DFT results

| formula | space group | functional | result |
|---|---|---|---|
| hexagonal KGeF5 | P63/mmc | GGA-PBE | cell volume (Z = 2) 447.7 Å³ |
| monoclinic Zr3Mg2O8 | C2/m | GGA-PBEsol | cell volume 333.8 Å³; number of formula units Z 2 |
| orthorhombic KCNSe | Pbcm | vdW-DF | cell volume (16 atoms) 393.3 Å³; volume per atom 24.58 Å³ |
| monoclinic VNp2Na3Se6 | C2/m | r²SCAN | cell volume 600.0 Å³; number of atoms in the cell 24; volume per atom 25.00 Å³ |
| orthorhombic Au17Ag9Ca | Imm2 | r²SCAN | cell volume (Z = 2) 956.9 Å³ |
| CaGaAlSi | Cmcm | r²SCAN | cell volume (Z = 4) 321.0 Å³ |
| triclinic UCu2NaI8 | P-1 | r2SCAN+U | cell volume 472.2 Å³; number of atoms in the cell 12; volume per atom 39.35 Å³ |
| NaNbOCl4 | C2 | r2SCAN+rVV10 | cell volume 323.3 Å³; number of formula units Z 2; volume per atom 23.09 Å³ |
| tetragonal AlNaSiO4 | I-4 | revTPSS | cell volume (14 atoms) 190.7 Å³; volume per atom 13.62 Å³ |
| orthorhombic SnAg2STe2 | Cmc21 | GGA-PBEsol | cell volume (Z = 4) 697.8 Å³; volume per atom 29.07 Å³ |
| antifluorite K2Se | - | PET-OMAD-S+D3(BJ) (machine-learned potential) | cell volume 414.4 Å³; number of atoms in the cell 12; volume per atom 34.53 Å³ |
| Cd2SSe | P3m1 | PET-OMat-S+D3(BJ) (machine-learned potential) | cell volume 322.8 Å³; number of atoms in the cell 12; volume per atom 26.90 Å³ |
| Cs2WO2F4 | Cm | r²SCAN | cell volume 344.3 Å³; number of formula units Z 2 |
| GaAl2P2As | I-4m2 | PET-OMAD-S (machine-learned potential) | cell volume 253.6 Å³; number of formula units Z 2 |
| hexagonal Nd3CsSe4 | P63/mmc | r2SCAN+rVV10 | cell volume 480.0 Å³; number of atoms in the cell 16 |
| Hf3ZrCN3 | P3m1 | GGA-PBEsol | cell volume (Z = 1) 93.87 Å³ |
| tetragonal MoW | I41/amd | PET-OMat-S (machine-learned potential) | cell volume 255.8 Å³; number of formula units Z 8 |
| tetragonal SnCdAg2Te4 | I-42m | GGA-PBEsol | cell volume 525.1 Å³; number of formula units Z 2 |
| Fe3CdAlB3 | Cmcm | r²SCAN | cell volume 323.5 Å³; number of formula units Z 4 |
| Al4B4N4Sb3As | P-6m2 | PBE+D3(BJ) | cell volume (Z = 1) 272.0 Å³; volume per atom 17.00 Å³ |
| orthorhombic Ga2CoSc | Pnma | r²SCAN | cell volume 245.4 Å³; number of atoms in the cell 16; volume per atom 15.34 Å³ |
| La2AlSn | Amm2 | r²SCAN | cell volume 248.8 Å³; number of atoms in the cell 8 |
| BaSnTe2 | R-3m | HSE | cell volume (hexagonal axes) 455.7 Å³; number of atoms in the cell 12 |
| rhombohedral CdBaO2 | R-3m | r²SCAN | cell volume (hexagonal axes, 12 atoms) 198.9 Å³ |